First-principles data

| crystal | symmetry | theory | remark | result |
|---|---|---|---|---|
| amorphous Ta₀.₉Si₀.₁O₂.₄₅/InGaAs₂ stack | - | r²SCAN | a learned potential made the glass; this method failed its lab check | ρ (insulator) 6.318 g cm⁻³; ion-clamped dielectric constant of the insulator 3.670 |
| CsRbH2Br4 | I422 | WC | without LO-TO splitting | top zone-centre optical mode 1133 cm^-1 |